DFT results

When CuSe$_2$O$_5$ in #60 is calculated with r2SCAN+U, the formation energy is -0.8 eV/atom. When C$_{10}$H$_4$O$_2$S$_4$ in #2 is calculated with r2SCAN+D3(BJ), the formation energy is -0.1 eV/atom. When YScSiS in Cmcm is calculated with r²SCAN, the formation energy is -1.6 eV/atom. When AlNiAgF$_6$ in #163 is calculated with r2SCAN+U, the formation energy is -2.7 eV/atom. We ran r²SCAN on ScYTe$_2$ in #164 and found that its formation energy is -1.4 eV/atom. We ran r2SCAN+rVV10 on BiSn$_2$Zn in #160 and found that its formation energy is 0.1 eV/atom. When Ni$_2$MgTb$_2$ in #127 is calculated with r²SCAN, the formation energy is -0.3 eV/atom. When BaPdTl in Pbcm is calculated with r²SCAN, the formation energy is -0.5 eV/atom. We ran r2SCAN+rVV10 on a randomly mixed alloy of Ta$_x$Nb$_{1-x}$Te$_2$ (x = 0.238) in #12 and found that its formation energy is -0.5 eV/atom. When PdTiGe in #216 is calculated with HSE06, the formation energy is -0.7 eV/atom. When Ru$_6$HfSc$_5$ in #71 is calculated with r²SCAN, the formation energy is -0.6 eV/atom. We ran r²SCAN on SrCd2O3 in P-3m1 and found that its formation energy is -1.8 eV/atom.